SbO2 (antimony dioxide) (P42/mnm) by PBEsol → cell volume V (6 atoms) 80.97 Å³
Ba4Sb2SiSe11 (Cmc21) by r2SCAN+rVV10 → cell volume V (72 atoms) 2120 Å³
Rh2FeGa (P4/mmm) by r²SCAN → cell volume V 53.40 Å³, number of formula units Z 1, volume per atom 13.35 Å³
LiNbO2 (lithium niobite) (R3m) by r2SCAN+D3(BJ) → cell volume V (hexagonal axes) 113.6 Å³, number of formula units Z 3
SrLaScSnO6 (R3) by HSE06 → cell volume V (hexagonal axes, Z = 3) 399.9 Å³
AlB2-type titanium diboride by PBEsol → cell volume V 25.12 Å³, number of atoms in the cell 3
rock-salt LaN (Fm-3m) by PET-OMat-S (machine-learned potential) → cell volume V 149.5 Å³, number of atoms in the cell 8, volume per atom 18.69 Å³
Al2GaB3N6 (P31m) by r²SCAN → cell volume V 100.2 Å³, number of formula units Z 1